First-principles data

r2SCAN predicts that MgHfH4 (space group R-3m) has a conventional cell volume (hexagonal axes) of 153.0 Å³ and a number of atoms in the cell of 18. r2SCAN gives Zn6AgHf (space group No. 123) a conventional cell volume of 122.9 Å³ and a number of atoms in the cell of 8. r2SCAN predicts that AgGeSbO5 (space group No. 15) has a conventional cell volume of 407.0 Å³, a number of formula units Z of 4 and a volume per atom of 12.72 Å³. optB86b-vdW predicts that Sr2N (space group No. 166) has a conventional cell volume (hexagonal axes) of 258.8 Å³, a number of atoms in the cell of 9 and a volume per atom of 28.76 Å³. optB88-vdW predicts that BiHgCaF (space group No. 129) has a conventional cell volume of 181.8 Å³, a number of formula units Z of 2 and a volume per atom of 22.73 Å³. r2SCAN gives laurionite-type PbOHI a conventional cell volume (16 atoms) of 353.6 Å³. LDA predicts that L12 Pt3V has a conventional cell volume (4 atoms) of 56.76 Å³. LDA gives In2Sc3YP3N3 (space group No. 12) a conventional cell volume of 403.2 Å³ and a number of formula units Z of 2. PET-OMat-S (machine-learned potential) gives Nb2TaTiN4 (space group No. 99) a conventional cell volume of 85.36 Å³ and a number of atoms in the cell of 8. r2SCAN predicts that Be4ZnS5 (space group No. 8) has a conventional cell volume of 307.4 Å³, a number of atoms in the cell of 20 and a volume per atom of 15.37 Å³. rev-vdW-DF2 predicts that α-N (space group No. 205) (remark: doubtful: the pseudopotential, basis or grid may have caused an error) has a conventional cell volume of 166.6 Å³ and a number of atoms in the cell of 8. r2SCAN+D3(BJ) gives Mo2ZrO8 (space group No. 164) a conventional cell volume (11 atoms) of 172.2 Å³ and a volume per atom of 15.65 Å³. r2SCAN predicts that Ba2SrIn3Sn3H3 (space group R3) has a conventional cell volume (hexagonal axes, 36 atoms) of 942.2 Å³ and a volume per atom of 26.17 Å³. r2SCAN+rVV10 gives Zr2CsOTe2 (space group No. 123) a conventional cell volume (6 atoms) of 167.2 Å³. r2SCAN predicts that Lu2BiScB4O12 (space group No. 1) has a conventional cell volume of 233.2 Å³, a number of formula units Z of 1 and a volume per atom of 11.66 Å³. PBE gives Ti4HfC2N3 (space group No. 44) a conventional cell volume (20 atoms) of 206.4 Å³ and a volume per atom of 10.32 Å³. MACE-MPA-0 (machine-learned potential) predicts that Nb3HfC2N2 (space group No. 156) has a conventional cell volume of 92.50 Å³ and a number of atoms in the cell of 8. PBE gives CuGeAlAs2 (space group No. 47) a conventional cell volume of 101.9 Å³, a number of atoms in the cell of 5 and a volume per atom of 20.38 Å³. rev-vdW-DF2 gives β-SnSe a conventional cell volume of 214.3 Å³ and a number of atoms in the cell of 8. SG4 predicts that Ag3NiBa2Si2 (space group No. 156) has a conventional cell volume of 184.3 Å³ and a number of formula units Z of 1. PBEsol predicts that double perovskite Ba2CdWO6 (space group Fm-3m) has a conventional cell volume (40 atoms) of 579.7 Å³. HSE06 gives Pb5SSe3Te (space group Cm) a conventional cell volume (20 atoms) of 595.6 Å³. LAK predicts that Ru2PbSrO6 (space group No. 123) has a conventional cell volume of 128.3 Å³ and a number of atoms in the cell of 10. r2SCAN+U gives MnF2 (space group P-6m2) a conventional cell volume (3 atoms) of 46.32 Å³. LDA gives PbMgSSe (space group No. 187) a conventional cell volume (8 atoms) of 178.1 Å³. RPBE predicts that InAg2Au (space group No. 156) has a conventional cell volume (Z = 1) of 80.76 Å³ and a volume per atom of 20.19 Å³. GFN1-xTB (tight binding) predicts that TiO (space group No. 189) has a conventional cell volume of 60.53 Å³ and a number of atoms in the cell of 6. PBEsol gives V2YLaO8 (space group No. 82) a conventional cell volume of 297.5 Å³, a number of formula units Z of 2 and a volume per atom of 12.40 Å³. r2SCAN predicts that Nb2Ta2CaNa2O8 (space group No. 57) has a conventional cell volume of 699.0 Å³ and a number of atoms in the cell of 60. r2SCAN gives MnPdNi4 (space group F-43m) (remark: doubtful) a conventional cell volume of 289.0 Å³ and a number of formula units Z of 4. HSE06+D3 predicts that defect stannite Ga2HgS4 has a conventional cell volume (Z = 2) of 302.1 Å³ and a volume per atom of 21.58 Å³. r2SCAN predicts that CoNb4C2S4 (space group P2/m) has a conventional cell volume of 161.3 Å³ and a number of formula units Z of 1.